BaAg<sub>2</sub>C<sub>2</sub>O<sub>6</sub> (P-3) by HSE06+BSE => binding energy of the lowest direct exciton 1.215 eV, energy of the lowest bright exciton 3.507 eV, refractive index at 589 nm with excitons 1.827
Sr2NH (R3m) by HSE06+BSE => binding energy of the lowest direct exciton 0.491 eV, energy of the lowest bright exciton 2.403 eV
SO3 (P21/c), +2% uniaxial strain along [001] by HSE06+BSE => binding energy of the lowest direct exciton 2.263 eV, energy of the lowest bright exciton 5.811 eV, refractive index at 589 nm with excitons 1.695
CF4 (Cmc21) by HSE06+BSE => binding energy of the lowest direct exciton 3.594 eV, energy of the lowest bright exciton 9.165 eV, refractive index at 589 nm with excitons 1.331
BaTeP<sub>2</sub>O<sub>8</sub> (C2/m) by HSE06+BSE => binding energy of the lowest direct exciton 0.834 eV, energy of the lowest bright exciton 3.554 eV, refractive index at 589 nm with excitons 1.932
RbBa<sub>2</sub>TaO<sub>5</sub> (Immm) by G0W0+BSE => binding energy of the lowest direct exciton 0.812 eV, energy of the lowest bright exciton 4.627 eV, refractive index at 589 nm with excitons 2.076
AgGaSO<sub>5</sub> (C2/c) by HSE06+BSE => binding energy of the lowest direct exciton 0.686 eV, refractive index at 589 nm with excitons 1.838
Li<sub>7</sub>TaO<sub>6</sub> (R3), +1% biaxial strain parallel to (10-10) by G0W0+BSE => binding energy of the lowest direct exciton 1.910 eV, energy of the lowest bright exciton 5.592 eV, refractive index at 589 nm with excitons 1.876
zinc orthotitanate (C2/m) by HSE06+BSE => binding energy of the lowest direct exciton 0.640 eV, energy of the lowest bright exciton 3.470 eV, refractive index at 589 nm with excitons 2.314; vs expt.: Zn2TiO4 (Fd-3m): refractive index = 2.17 (at 589 nm)
Ac<sub>2</sub>NOCl (P3m1) by HSE06+BSE => binding energy of the lowest direct exciton 0.534 eV, refractive index at 589 nm with excitons 2.337
copper(I) dicyanamide (Cmcm), -1% biaxial strain parallel to (001) by HSE06+BSE => binding energy of the lowest direct exciton 0.749 eV, energy of the lowest bright exciton 3.277 eV, refractive index at 589 nm with excitons 2.277
scheelite-type lanthanum arsenate by HSE06+BSE (remark: doubtful) => binding energy of the lowest direct exciton 0.737 eV, energy of the lowest bright exciton 5.617 eV, refractive index at 589 nm with excitons 1.952
ordered Li<sub>0.5</sub>Na<sub>0.5</sub>Cl (I-42d) by HSE06+BSE => binding energy of the lowest direct exciton 1.280 eV, energy of the lowest bright exciton 5.296 eV, refractive index at 589 nm with excitons 1.629
RbMgTlF<sub>4</sub> (I4mm), fixed KMgTlF<sub>4</sub> cell by HSE06+BSE => binding energy of the lowest direct exciton 0.909 eV, energy of the lowest bright exciton 4.349 eV, refractive index at 589 nm with excitons 1.837
beryllia (F-43m), ε<sub>biax</sub> = +2% in the (110) plane, all other strains zero by HSE06+BSE => binding energy of the lowest direct exciton 0.605 eV, energy of the lowest bright exciton 8.341 eV, refractive index at 589 nm with excitons 1.828; vs expt.: unstrained BeO (P63mc): refractive index = 1.71 (average index); unstrained BeO (wurtzite, P63mc): exciton binding energy = 175 meV
ferroelectric lithium tantalate, [0001], [11-20] shear strain component = +3.38% by HSE06+BSE => binding energy of the lowest direct exciton 0.509 eV, refractive index at 589 nm with excitons 2.286; vs expt.: unstrained LiTaO3 (R3c): refractive index = 2.18 (single crystal, at 633 nm, listed as n0)
CBr<sub>3</sub>F<sub>3</sub>Ge (C2/m), under 2 GPa pressure by HSE06+BSE => binding energy of the lowest direct exciton 1.583 eV, energy of the lowest bright exciton 3.471 eV, refractive index at 589 nm with excitons 1.873
C2H6N10O2 (P-1), at 1.5 GPa by G0W0+BSE => binding energy of the lowest direct exciton 1.477 eV, energy of the lowest bright exciton 5.019 eV, refractive index at 589 nm with excitons 1.800
Cs<sub>2</sub>ScAgF<sub>6</sub> (Fm-3m) by HSE06+BSE => binding energy of the lowest direct exciton 3.165 eV, refractive index at 589 nm with excitons 1.593
AlB<sub>2</sub>N<sub>3</sub> (P6<sub>3</sub>mc) by HSE06+BSE => binding energy of the lowest direct exciton 0.390 eV, energy of the lowest bright exciton 6.249 eV, refractive index at 589 nm with excitons 2.182
scheelite-type calcium molybdate (I4<sub>1</sub>/a), +1% biaxial strain parallel to (110) by HSE06+BSE => binding energy of the lowest direct exciton 1.378 eV, energy of the lowest bright exciton 3.797 eV, refractive index at 589 nm with excitons 2.101; vs expt.: unstrained CaMoO4 (powellite, tetragonal, I41/a): refractive index = 1.974 (at 589 nm)
RbTaP2O8 (C2/m) by HSE06+BSE => binding energy of the lowest direct exciton 1.313 eV, energy of the lowest bright exciton 4.152 eV, refractive index at 589 nm with excitons 1.805
orthorhombic tridymite (silicon dioxide) (C222<sub>1</sub>) by HSE06+BSE => binding energy of the lowest direct exciton 1.332 eV, refractive index at 589 nm with excitons 1.527; vs expt.: SiO2 (tridymite): refractive index = 1.47 (average); SiO2 (α-quartz, P3121): exciton binding energy = 0.6 eV (single crystal, approximate, absorption edge minus first exciton peak)
Mg4TaNbN6 (Cm) by HSE06+BSE => binding energy of the lowest direct exciton 0.528 eV, refractive index at 589 nm with excitons 2.410
ScYO<sub>3</sub> (R-3), fixed ScInO<sub>3</sub> cell by G0W0+BSE => binding energy of the lowest direct exciton 0.862 eV, energy of the lowest bright exciton 5.985 eV, refractive index at 589 nm with excitons 2.027